{"formula": "LiNbB4", "sg": "P6/mmm, No. 191", "xc": "DFT (r2SCAN)", "unit cell volume (6 atoms) [Å³]": 55.80}
{"formula": "Pb2SnTaSe2", "sg": "P-6m2, No. 187", "xc": "DFT (r2SCAN)", "unit cell volume (6 atoms) [Å³]": 157.9, "volume per atom [Å³]": 26.32}
{"formula": "Hf3Ti2S2Se8", "sg": "C2/m", "xc": "rVV10", "unit cell volume [Å³]": 719.1, "number of formula units Z": 2}
{"formula": "SrSi2", "sg": "P6/mmm, No. 191", "xc": "DFT (r2SCAN)", "unit cell volume (Z = 1) [Å³]": 68.67}
{"formula": "Al6N3AsP2", "sg": "P31m, No. 157", "xc": "DFT (PBEsol)", "unit cell volume (Z = 1) [Å³]": 183.8}
{"formula": "Mg2LaYNi4Ga4", "sg": "C2/m", "xc": "PET-OMat-S (machine-learned potential)", "unit cell volume (Z = 2) [Å³]": 420.9, "volume per atom [Å³]": 17.54}
{"formula": "Nb2V5Mo4", "sg": "P-1", "xc": "DFT (r2SCAN)", "unit cell volume (11 atoms) [Å³]": 164.4}
{"formula": "CoRhAs2", "sg": "P2_1/m, No. 11", "xc": "mBEEF", "unit cell volume (Z = 2) [Å³]": 111.2}
{"formula": "Cs2SnCdBr3Cl3", "sg": "Pmmm, No. 47", "xc": "DFT (PBEsol)", "unit cell volume (Z = 1) [Å³]": 333.1}
{"formula": "Ba2MgSb2", "sg": "Cmc2_1, No. 36", "xc": "DFT (r2SCAN)", "unit cell volume [Å³]": 775.7, "number of atoms in the cell": 20}
{"formula": "InGaMgO4", "sg": "R3m, No. 160", "xc": "DFT-LDA", "unit cell volume (hexagonal axes, Z = 3) [Å³]": 237.0}
{"formula": "InB4N5", "sg": "R3m, No. 160", "xc": "optB88-vdW", "unit cell volume (hexagonal axes) [Å³]": 233.8, "number of atoms in the cell": 30, "volume per atom [Å³]": 7.795}